Computed values

Pu (P63/mmc, No. 194); r2SCAN; net spin moment 0.00 μB per atom
RhIrGe2 (Pmn21, No. 31); r2SCAN; number of electrons in occupied 4d states per Rh atom 8.4; occupied Rh 4d band center relative to the Fermi level -2.67 eV; number of electrons in occupied 5d states per Ir atom 8.1; occupied Ir 5d band center relative to the Fermi level -2.96 eV; number of electrons in occupied 4s states per Ge atom 1.4; occupied Ge 4s band center relative to the Fermi level -9.18 eV
SrYInSnO6 (R3, No. 146); MACE-MPA-0 (machine-learned potential); lowest ω_opt(Γ) (< 0 if imaginary) 104.3 cm⁻¹
NaScCrCl6 (C2/c); r2SCAN+U+rVV10; average volume per atom 23.8 Å^3/atom
LaAgTe2 (P21/c, No. 14), temp. 300 K; r2SCAN+rVV10; lattice thermal conductivity (κl) along [100] 0.80 W/mK; κ_lat (b axis) 1.2 W/mK; phonon thermal conductivity parallel to c 1.1 W/mK
LuSc2Co3C6 (C2, No. 5); PBEsol; polycrystalline longitudinal elastic wave velocity vl 7.045 km s⁻¹; polycrystalline shear wave velocity 3.961 km s⁻¹; elastic Debye temperature θD 599.2 K
Sc6InGa2 (Immm, No. 71); r2SCAN; bare conduction-electron plasma energy Ep 1.24 eV; lowest principal unscreened plasma frequency 1.14 eV; first (lowest) plasmon energy 13.52 eV; plasmonic figure of merit −ε′/ε″ at 633 nm 0.22; solar absorptance of an opaque sample 45 %; T_vis of a 10 nm film 33 %
Fe3GeTe2 (P63/mmc, No. 194); r2SCAN+rVV10; reflectance (λ = 450 nm) 40 %; reflectance (λ = 550 nm) 52 %; reflectance (λ = 633 nm) 49 %; reflectance (λ = 650 nm) 50 %
Sc2CuAs (Pmmn, No. 59); r2SCAN; calculated density 4.88 g cm⁻³; cohesive energy 4.57 eV per atom; D(EF) 0.721 per eV per atom
Fe2PdNi6 (C2/m, No. 12), (001) facet, 7.1 Å slab; PBEsol; N(E) within ~0.2 eV of EF 1.354 states/eV per atom; spin polarisation near the Fermi level -72.60 %; largest local magnetic moment (spin contribution) 2.849 Bohr magnetons
TaS2 (R-3m, No. 166), at 4 GPa; LDA; R at 589 nm 35.33 %; refractive index at a wavelength of 589 nm 1.592; extinction coefficient at 589 nm 1.768; refractive index at a wavelength of 193 nm 2.509; extinction coefficient at 193 nm 2.346
SrGa2P2 (P63/mmc, No. 194); r2SCAN; effective mass of conduction electrons within the a–b plane 0.25 m0; c-axis electron effective mass 1.5 m0
CsGa3 (I-4m2, No. 119); r2SCAN (remark: without LO-TO splitting); highest phonon wavenumber at q = 0 (without LO–TO splitting) 248 cm⁻¹
C11H20P2O3 (P1, No. 1); HSE06+D3(BJ); calculated minimum direct band gap 4.505 eV
Y2ScZn6Al6 (Fmmm); HISS; N(E) within ~0.4 eV of EF 0.205 states/eV per atom
V(110) on Sr-ended SrHfO3(010) (orthorhombic perovskite structure); r2SCAN+rVV10 (remark: this method failed a lab check: a work of adhesion's change between two substrates); work of separation (WoS) 1.50 J/m²; work of adhesion Wad (at most 2γ_metal) 1.50 J/m²; equilibrium wetting angle θeq 119 °
ZrMoO5 (C2/c), holes; r2SCAN with spin–orbit coupling; thermoelectric power at 600 K and a carrier density of 1e+18 cm⁻³ 726 uV/K; thermoelectric power at 600 K and a carrier density of 1e+19 cm⁻³ 527 uV/K; thermoelectric power at 600 K and a carrier density of 1e+20 cm⁻³ 328 uV/K; thermoelectric power at 600 K and a carrier density of 1e+21 cm⁻³ 118 uV/K
SrCuPuSe4 (P21/m, No. 11); r2SCAN; E above hull 20 meV atom⁻¹; cohesive energy 4.15 eV per atom; calculated density 6.88 g cm⁻³; E_form (SOC) -1.429 eV per atom
Sn2SeS (Pmn21, No. 31); r2SCAN+rVV10; average volume per atom 25.9 Å^3/atom
Y4TeS3 (P63/mmc); r2SCAN; occupied S 3p band center relative to the Fermi level -5.58 eV
TaNiSi (F-43m), +1% biaxial strain in the (001) plane; r2SCAN; N(E) within ~0.2 eV of EF 0.701 states/eV per atom; average electron speed at the Fermi level 3.947 10⁵ m/s; directionally averaged bare plasma frequency 4.695 eV; in-plane Drude plasma frequency 4.673 eV; c-axis Drude plasma frequency 4.738 eV; (ρλ)_avg over directions 9.528 10⁻¹⁶ Ω m²
Mg2IrGe2 (P4/mbm); r2SCAN; T_vis of a 10 nm film 29 %; hyperbolic bandwidth 0.00 eV; mean ε2 over 800–2500 nm (interband only, no Drude term) 8.7
Fe5Ga (Cmmm, No. 65), (001) in-plane biaxial strain of -0.8%; r2SCAN; average volume per atom 12.1 Å^3/atom
Ga0.35In0.65TaO4 (P2/c), random alloy; r2SCAN; average Ga–O bond length 2.02 angstrom; average In–O bond length 2.16 angstrom
M-type hexaferrite LaFe12O19; r2SCAN+U (remark: has imaginary modes); softest phonon mode frequency (negative if unstable) -62 cm⁻¹; maximum phonon frequency 729 cm⁻¹
Sc4Ir3Pt (P4/mmm, No. 123); r2SCAN; C11 268 GPa; C12 102 GPa; C13 143 GPa; C33 234 GPa; C44 79.7 GPa; C66 73.3 GPa
SrGe5Te6 (C2/m); HSE06; conduction-band effective mass 0.13 m0
Sc2Pd3Ag4 (C2/m); r2SCAN; real relative permittivity (n² − k²) at 633 nm 4.1; imaginary part of the dielectric function at 633 nm 15
cubic PdCu3 (111) on top of trigonal CaMg2N2 (0001); r2SCAN+rVV10 (remark: this method failed a lab check: work of separation); work of interfacial separation 1.41 J/m²
BaLu2S4 (Fd-3m, No. 227); HSE06; calculated minimum direct band gap 3.750 eV
YF3 (P63/m, No. 176), interstitial copper (Cu_i); r2SCAN with HSE06 band edges (remark: further charges may be stable); acceptor ionization energy (0/-) 8.53 eV; trap depth Ec − Et (0/-) 1.90 eV
Sn3As4 (P-43m, No. 215); r2SCAN; E_f -0.07 eV per atom